## SrMg2AuGa [I4mm]
r2SCAN+SOC results
unit cell volume (Z = 2): 237.8 Å³